Laboratory data

Experiments find that Th0.995U0.005 has a Sommerfeld coefficient of 5.3 mJ/(mol K²). Experiments find that Nb2AsC (MAX phase) has a Sommerfeld coefficient of 4.7 mJ/(mol K²). Experiments find that UPt3 (P63/mmc, MgCd3 type) has a Sommerfeld coefficient of 448 mJ/(mol K²). Experiments find that Ti (1.8 to 4.2 K) has a Sommerfeld coefficient of 3.4 mJ/(mol K²). Experiment gives NbN a Sommerfeld coefficient of 2.6 mJ/(mol K²). Experiment gives Ni3P a Sommerfeld coefficient of 5.8 mJ/(mol K²). Experiments find that Ti has a Sommerfeld coefficient of 3.4 mJ/(mol K²). Experiment gives CeSn3 (polycrystal, cubic, low-temperature value, in about 10 T field) a Sommerfeld coefficient of 53 mJ/(mol K²).